DFT results

DFT (PBEsol) predicts that H4 Pd4 Pt1 Sc1 [Cmmm] has a net moment per formula unit of 0.00 μB.
r2SCAN meta-GGA gives Co3 Ni9 O16 [P-4m2] (remark: another spin order may be lower) a net moment per formula unit of 3.00 μB.